PtThBr (P4/nmm, tetragonal) | r2SCAN+rVV10 | unit cell volume (Z = 2): 153.3 Å³ | volume per atom: 25.55 Å³
W2V2Ge3Si5 (P4mm) | HSE06 | unit cell volume: 162.3 Å³ | number of formula units Z: 1